Computed values

| formula | symmetry | case | method | remark | result |
|---|---|---|---|---|---|
| Ca2 K1 N4 Re1 | Pmn21, #31 | - | r2SCAN | - | minimum Re–N interatomic distance 1.81 angstrom; minimum Ca–N interatomic distance 2.33 angstrom; minimum K–N interatomic distance 2.77 angstrom |
| In(101) on Ti-ended CaTiO3(010) (orthorhombic perovskite structure) | - | - | r²SCAN+rVV10 with HSE06 band edges | - | n-type Schottky barrier 0.31 eV |
| lithium hexafluoroarsenate (LiAsF6) | R-3, #148 | electron carriers | r²SCAN + spin-orbit coupling | - | maximum S²σ/τ at 300 K 4.3 ×10¹⁰ W/(m K² s); maximum S²σ/τ at 600 K 11 ×10¹⁰ W/(m K² s); maximum S²σ/τ at 900 K 19 ×10¹⁰ W/(m K² s) |
| S4 Ti1 Tl4 | P21/c, #14 | - | r²SCAN+rVV10 | - | formation energy relative to the convex hull 0.0 meV per atom; cohesive energy per atom 3.79 eV per atom; density ρ 6.59 g/cm^3; formation energy with SOC -0.770 eV per atom |
| Ba2 Ca1 Te3(10-11) surface | P-3m1, #164 | terminated by half a plane of Te, with Ba, Te and Ca beneath, from the bulk band edges | r²SCAN+rVV10 | - | CBM depth below vacuum 3.03 eV |
| NiMn4O8 | C2/m | - | r²SCAN+U | - | Ni 3d partial density of states at the Fermi level per eV per Ni atom 0.63; Mn 3d partial density of states at the Fermi level per eV per Mn atom 0.22; O 2p partial density of states at the Fermi level per eV per O atom 0.31 |
| Ba3CdU2S9 | P-3m1 | - | r²SCAN+rVV10 | - | calculated energy band gap 1.16 eV |
| Ag1 H4 Li3 Se4 | P2, #3 | - | LDA | doubtful: it includes the strain energy of another functional's geometry | heat of formation -0.49 eV per atom |